Calculated properties

According to WC, CaN6 (Fddd, orthorhombic) has a volume of the conventional unit cell of 740.3 Å³ and a number of formula units Z of 8.
At the MACE-MPA-0 (machine-learned potential) level, Cu4AgNi (R-3m, rhombohedral) shows a unit cell volume (hexagonal axes) of 280.0 Å³, a number of formula units Z of 3 and a volume per atom of 15.55 Å³.
At the r2SCAN level, YCu3O3 (P2/c) shows a volume of the conventional unit cell (28 atoms) of 380.2 Å³.
At the PBEsol level, Ca3SrS4 (Pm-3m, cubic) shows a volume of the conventional unit cell of 188.6 Å³ and a number of formula units Z of 1.